| formula | space group | theory | remark | result |
|---|---|---|---|---|
| ScCo4Al3 | No. 123 | r²SCAN | - | net magnetic moment 0.00 μB per formula unit |
| K2Ge(IO3)6 | No. 143 | r²SCAN | - | total spin moment per formula unit 0.00 μB |
| Co3Ag3Ga2 | No. 47 | PBE | another spin order may be lower | net moment 4.0 μB/formula unit |
| Ba2MnZn2Sb2O2 | I4/mmm | r²SCAN | the magnetic order is undecided | magnetic moment 0.00 μB/formula unit |
| MgSn2Te3 | P-3m1 | r²SCAN+rVV10 | - | M_tot 0.00 μB per formula unit |
| ScZr2N3 | No. 12 | r²SCAN | - | total spin moment per formula unit 0.00 μB |
| Co5MoSi4 | No. 123 | PBEsol | another spin order may be lower | net moment per formula unit 2.29 μB |
| LiGdCl4 | No. 88 | r²SCAN | - | total magnetic moment 7.00 μB per formula unit |
| Pt3Ni7 | No. 38 | r²SCAN | another spin order may be lower | M_tot 6.67 μB per formula unit |
| MnFeNi6 | P4/mmm | PBEsol | - | magnetic moment per formula unit 9.93 μB |
| double perovskite Ca2AlNbO6 | - | PBE | - | total spin moment 0.00 μB/formula unit |
| VTiNbS6 | Cm | HSE06+D3(BJ) | another spin order may be lower | net moment per formula unit 2.00 μB |
| SrTiC | No. 12 | r²SCAN | the magnetic order is undecided | net magnetic moment 0.29 μB/formula unit |
| Y3Zr3AuBi2 | No. 189 | r²SCAN | the magnetic order is undecided | net moment per formula unit 0.00 μB |
| La2YNi | No. 63 | r²SCAN | - | magnetic moment 0.4 μB/formula unit |
| Co3In2O8 | C2/m | r²SCAN+U | - | magnetic moment 1.00 μB/formula unit |